Computed values

| formula | symmetry | functional | result |
|---|---|---|---|
| zinc-blende GaN | F4̄3m, #216 | DFT-r2SCAN | cell volume V (Z = 4) 91.59 Å³ |
| Au2Ag2Sn3 | Amm2 | DFT-PBEsol | volume of the unit cell 298.7 Å³; number of formula units Z 2; volume per atom 21.34 Å³ |
| MgZnSn₂O₆ | R3, #146 | MACE-MPA-0 (machine-learned potential) | unit-cell volume (hexagonal axes) 348.3 Å³; number of formula units Z 3 |
| Mg₂HgTe₃ | P3m1, #156 | r2SCAN+rVV10 | volume of the conventional unit cell 203.1 Å³; number of atoms in the cell 6; volume per atom 33.85 Å³ |
| FeCo₅Ni₁₂ | Cmmm, #65 | DFT-r2SCAN | cell volume V (36 atoms) 382.3 Å³; volume per atom 10.62 Å³ |
| Cd2C | Fm-3m | DFT-r2SCAN | unit cell volume (12 atoms) 199.7 Å³ |
| Ba3SrO4 | Pm-3m | DFT (LDA) | cell volume V 154.2 Å³; number of formula units Z 1 |
| Mn5Si3-type Ti₅Si₃ | - | DFT-HSE06 | unit-cell volume (Z = 2) 243.0 Å³; volume per atom 15.19 Å³ |